Computed values

- orthorhombic vanadium aluminum boride VAlB [Cmcm, no. 63]: r²SCAN unit-cell volume 130.0 Å³, number of atoms in the cell 12
- 1T-TaSe2 [P-3m1]: r²SCAN+D3(BJ) unit-cell volume 66.18 Å³, number of atoms in the cell 3
- rock-salt rubidium fluoride: r²SCAN unit-cell volume (Z = 4) 179.0 Å³
- orthorhombic intermetallic Ca₆Ni₃PdRh₂ [Immm, no. 71]: r²SCAN+rVV10 unit-cell volume (Z = 2) 469.6 Å³